compound & symmetry & functional & band gap's slope at 300 K [meV/K] & band gap's zero point shift [meV] & band gap's shift at 300 K [meV] & band gap's change from 0 to 300 K [meV] & mean electronic permittivity \\
\hline
Cu2MgS4Si & Pmn21 & r2SCAN & -0.51 & -154 & -240 & -86 & 6.00 \\
Cd4SeTe3 & P-43m & r2SCAN & -0.29 & -45 & -112 & -67 & 7.30 \\
AgCdCuSe4Si & I-4 & r2SCAN & -0.13 & -54 & -68 & -14 & 8.10 \\